Calculated properties

| Formula | Symmetry | Case | measured | Functional | Result |
|---|---|---|---|---|---|
| tetragonal PrMg$_{2}$Zn$_{4}$ | I4/mmm | - | - | r2SCAN meta-GGA | density 5.64 g/cm³; energy above competing phases 45 meV/atom; states at Fermi level 0.36 per eV per atom |
| tetragonal LiSr$_{2}$Mg$_{7}$P$_{2}$ | P4/nmm | - | - | DFT (PBEsol) | density 2.57 g/cm³; states at Fermi level 0.33 per eV per atom |
| MgI | P-3m1 | - | - | rev-vdW-DF2 | density 3.40 g/cm³ |
| tetragonal RhGeO$_{4}$ | I4$_{1}$md | - | - | r2SCAN meta-GGA | density 6.71 g/cm³; energy above competing phases 23 meV/atom; cohesive energy 4.81 eV/atom; states at Fermi level 0.13 per eV per atom |
| monoclinic LiNiO$_{2}$ | P2$_{1}$/c | - | LiNiO2 (layered, R-3m): density = 4.8 g/cm³ (theoretical (crystallographic) density) | r2SCAN meta-GGA | density 4.86 g/cm³; energy above competing phases 0 meV/atom; cohesive energy 4.53 eV/atom |
| cubic TaIrSi | F-43m | - | - | DFT (PBE) | density 12.66 g/cm³; energy above competing phases 87 meV/atom; cohesive energy 7.40 eV/atom |
| RbOsV2O8 | C2/m | - | - | r2SCAN meta-GGA | density 4.18 g/cm³; cohesive energy 5.53 eV/atom |
| orthorhombic PbLu$_{2}$O$_{4}$ | Pnma | - | - | r2SCAN meta-GGA | density 10.29 g/cm³; energy above competing phases 78 meV/atom; cohesive energy 6.30 eV/atom |
| ScNiAl | P-62m | no spin | - | r2SCAN meta-GGA | density 4.61 g/cm³; cohesive energy 4.73 eV/atom; states at Fermi level 0.84 per eV per atom |
| tetragonal K$_{2}$MgH$_{4}$ | I4/mmm | - | - | r2SCAN meta-GGA | density 1.29 g/cm³; energy above competing phases 178 meV/atom; cohesive energy 2.00 eV/atom |
| tetragonal Sc$_{2}$NiSi$_{6}$ | I4/mmm | - | - | r2SCAN meta-GGA | density 3.74 g/cm³; energy above competing phases 308 meV/atom; cohesive energy 4.76 eV/atom; states at Fermi level 0.44 per eV per atom |
| Hg2SeS | P-4m2 | - | - | r²SCAN+rVV10 | density 7.80 g/cm³; energy above competing phases 38 meV/atom; cohesive energy 2.03 eV/atom; states at Fermi level 0.01 per eV per atom |